[r2SCAN] Al8ZnPt5Ni5Hf (I-4), (120) slab (remark: on (120), C next to Hf, H to Hf and Ni): dissociative adsorption barrier of gas-phase CH4 (r2SCAN) = 0.47 eV, ΔE‡_diss(CH4*, r²SCAN) = 0.83 eV, E_TS for CH4 dissociation in r2SCAN = 0.47 eV, r²SCAN co-adsorption energy of adjacent CH4 fragments = -0.13 eV